Q: What does HSE06 give for a nearest-neighbor Be_Al–Y_Al pair in aluminum nitride (AlN) (remark: the host may rearrange around Be_Al–Y_Al(+1); shallow levels aren't counted)?
A: The q_max (most positive stable charge) is 1 e.

Q: What does HSE06 give for Mg on C's site next to O on C's site in C (space group Fd-3m) (remark: shallow levels aren't counted)?
A: The q_max (most positive stable charge) is 2 e and the lower limit of the stable charge-state range is -2 e.

Task: estimate the HSE06 result for Ca on Ga's site next to interstitial Li in β-Ga2O3 (space group C2/m) (remark: shallow levels aren't counted).
Answer: q_max (most positive stable charge) 1 e and lower limit of the stable charge-state range 0 e